DFT results

We ran r2SCAN+rVV10 on Cd2ZnTe2Se (Cmc21) and found that its Te-site V$_{zz}$ is -1.51 ×10²¹ V/m², its EFG asymmetry parameter η at the Te site is 0.53, its Se-site V$_{zz}$ is 3.03 ×10²¹ V/m² and its EFG asymmetry parameter η at the Se site is 0.24.
When monoclinic C$_{16}$H$_{14}$Cl$_{2}$Cu$_{2}$N$_{2}$O$_{2}$ (P2$_{1}$/c) is calculated with r2SCAN+rVV10, the N-site V$_{zz}$ is -5.93 ×10²¹ V/m², the EFG asymmetry parameter η at the N site is 0.19, the magnitude of C$_{Q}$(N) is 2.93 MHz, the highest-frequency N NQR line is 2.33 MHz, the Cu-site V$_{zz}$ is -5.86 ×10²¹ V/m² and the EFG asymmetry parameter η at the Cu site is 0.24.
When trigonal SnAgTlF$_{6}$ (P312) is calculated with r²SCAN, the Tl-site V$_{zz}$ is -0.011 ×10²¹ V/m², the EFG asymmetry parameter η at the Tl site is 0.00, the Ag-site V$_{zz}$ is 4.37 ×10²¹ V/m², the EFG asymmetry parameter η at the Ag site is 0.00, the Sn-site V$_{zz}$ is 1.67 ×10²¹ V/m² and the EFG asymmetry parameter η at the Sn site is 0.00.
We ran r²SCAN on tetragonal AgPd$_{3}$Mg$_{2}$ (P4/mmm) and found that its Mg-site V$_{zz}$ is -0.10 ×10²¹ V/m², its EFG asymmetry parameter η at the Mg site is 0.00, its magnitude of C$_{Q}$(Mg) is 0.467 MHz, its highest-frequency Mg NQR line is 0.140 MHz, its Ag-site V$_{zz}$ is -1.16 ×10²¹ V/m² and its EFG asymmetry parameter η at the Ag site is 0.00.
We ran r²SCAN on Sr2YCu2GaO7 (Ima2) and found that its Sr-site V$_{zz}$ is -3.18 ×10²¹ V/m², its EFG asymmetry parameter η at the Sr site is 0.55, its magnitude of C$_{Q}$(Sr) is 23.5 MHz, its highest-frequency Sr NQR line is 3.82 MHz, its Y-site V$_{zz}$ is -2.70 ×10²¹ V/m² and its EFG asymmetry parameter η at the Y site is 0.16.
When tetragonal CuCaSF (P4/nmm) is calculated with r²SCAN, the Ca-site V$_{zz}$ is 0.58 ×10²¹ V/m², the EFG asymmetry parameter η at the Ca site is 0.00, the magnitude of C$_{Q}$(Ca) is 0.569 MHz, the highest-frequency Ca NQR line is 0.122 MHz, the Cu-site V$_{zz}$ is -0.21 ×10²¹ V/m² and the EFG asymmetry parameter η at the Cu site is 0.00.
We ran r2SCAN+U+rVV10 on cubic MnSrCs$_{2}$Cl$_{6}$ (Fm$\bar{3}$m) and found that its Cs-site V$_{zz}$ is 0.00 ×10²¹ V/m², its Sr-site V$_{zz}$ is 0.00 ×10²¹ V/m², its Mn-site V$_{zz}$ is 0.00 ×10²¹ V/m², its Cl-site V$_{zz}$ is 5.57 ×10²¹ V/m², its EFG asymmetry parameter η at the Cl site is 0.00 and its magnitude of C$_{Q}$(Cl) is 11.0 MHz.
When orthorhombic CrNiBaS$_{3}$ (Cmcm) is calculated with r²SCAN, the Ba-site V$_{zz}$ is -6.63 ×10²¹ V/m², the EFG asymmetry parameter η at the Ba site is 0.64, the magnitude of C$_{Q}$(Ba) is 37.8 MHz, the highest-frequency Ba NQR line is 20.2 MHz, the Ni-site V$_{zz}$ is -9.25 ×10²¹ V/m² and the EFG asymmetry parameter η at the Ni site is 0.05.